Measurements on Gd3Ga5O12 (Ia-3d) find a shear modulus of 88.25 GPa (garnet, single crystal, 298 K, Hill average of single-crystal constants, adiabatic, ultrasonic pulse), a Young's modulus of 226.2 GPa (garnet, 298 K, Hill average of single-crystal stiffnesses), a Poisson's ratio of 0.28 (garnet, single crystal, average from measured elastic constants, Brillouin scattering), a C11 of 285 GPa (garnet, single crystal, 298 K) and a C12 of 116 GPa (garnet). Calculations on GGG (gadolinium gallium garnet) with BLYP yield an isotropic modulus of rigidity of 74.9 GPa, an isotropic Young's modulus of 191 GPa, a Poisson coefficient ν in the isotropic approximation of 0.274, a C$_{11}$ of 232 GPa, a C$_{12}$ of 94.9 GPa and a C$_{13}$ of 94.9 GPa.